Ca3YO4 (I4/mmm) by r2SCAN → smallest principal value of ħω_p 3.66 eV, plasma frequency anisotropy ω<sub>p</sub>,mid/ω<sub>p</sub>,max along the principal axes 1, flat-surface absorptance averaged over the solar spectrum 39 %, luminous transmittance in daylight (10 nm film) 97 %, −Re(ε)/Im(ε) at a wavelength of 633 nm 2.98, R(633 nm) 73 %
YCa<sub>2</sub>P<sub>2</sub> (P-3m1) by r2SCAN → smallest principal value of ħω_p 0.73 eV, plasma frequency anisotropy ω<sub>p</sub>,mid/ω<sub>p</sub>,max along the principal axes 1, flat-surface absorptance averaged over the solar spectrum 69 %, luminous transmittance in daylight (200 nm film) 0.00 %, −Re(ε)/Im(ε) at a wavelength of 555 nm 0.00, R(555 nm) 37 %
MgTa3O8 (Immm) by r2SCAN → smallest principal value of ħω_p 0.99 eV, plasma frequency anisotropy ω<sub>p</sub>,mid/ω<sub>p</sub>,max along the principal axes 0.86, flat-surface absorptance averaged over the solar spectrum 82 %, luminous transmittance in daylight (10 nm film) 95 %, −Re(ε)/Im(ε) at a wavelength of 633 nm 0.00, R(633 nm) 9 %
Hg<sub>2</sub>Sr<sub>5</sub> (C2/c) by r2SCAN → smallest principal value of ħω_p 1.54 eV, plasma frequency anisotropy ω<sub>p</sub>,mid/ω<sub>p</sub>,max along the principal axes 0.99, flat-surface absorptance averaged over the solar spectrum 41 %, luminous transmittance in daylight (200 nm film) 0.00 %, −Re(ε)/Im(ε) at a wavelength of 555 nm 0.62, R(555 nm) 55 %
Sc<sub>7</sub>O<sub>2</sub>N<sub>5</sub> (P-1) by r2SCAN → smallest principal value of ħω_p 4.68 eV, plasma frequency anisotropy ω<sub>p</sub>,mid/ω<sub>p</sub>,max along the principal axes 0.97, flat-surface absorptance averaged over the solar spectrum 44 %, luminous transmittance in daylight (10 nm film) 95 %, −Re(ε)/Im(ε) at a wavelength of 633 nm 0.55, R(633 nm) 34 %
CrSr<sub>3</sub>Se<sub>5</sub> (P6<sub>3</sub>/mcm) by r2SCAN → smallest principal value of ħω_p 0.06 eV, plasma frequency anisotropy ω<sub>p</sub>,mid/ω<sub>p</sub>,max along the principal axes 0.01, flat-surface absorptance averaged over the solar spectrum 69 %, luminous transmittance in daylight (10 nm film) 70 %, −Re(ε)/Im(ε) at a wavelength of 633 nm 0.00, R(633 nm) 25 %
Sc<sub>4</sub>ON<sub>3</sub> (Pm-3m) by r2SCAN → smallest principal value of ħω_p 4.54 eV, plasma frequency anisotropy ω<sub>p</sub>,mid/ω<sub>p</sub>,max along the principal axes 1, flat-surface absorptance averaged over the solar spectrum 51 %, luminous transmittance in daylight (10 nm film) 93 %, −Re(ε)/Im(ε) at a wavelength of 633 nm 0.00, R(633 nm) 2 %